Within DFT (LDA), CsMnRuO6 (P-31m) (remark: doubtful; another spin order may be lower) is found to have a net moment m per formula unit of 1.58 Bohr magnetons.

Within DFT-HSE06, Lu2Hf2O7 (C2/m) is found to have a magnetic moment of 0.00 μB/formula unit.

ScZrCoPt (F-43m) was studied in DFT-r2SCAN, where its magnetic moment equals 0.00 μB/formula unit.

Within r2SCAN+rVV10, LuCrSe3 (R3c) is found to have a net moment per formula unit of 3.0 μB.